When Mn₃In₂Cl₈ (C2/m) is calculated with r2SCAN+U+rVV10 shifted to the HSE06 gap, the refractive index at 589 nm (along b) is 1.94, the refractive index at 589 nm (at 7° from c) is 1.94 and the refractive index at 589 nm (nearly perpendicular to the bc plane) is 1.99. When MnCu₃ (Pm-3m) is calculated with r2SCAN, with independent particles, the film's extinction coefficient k at 365 nm is 3.07 and the film's refractive index n at 365 nm is 1.52.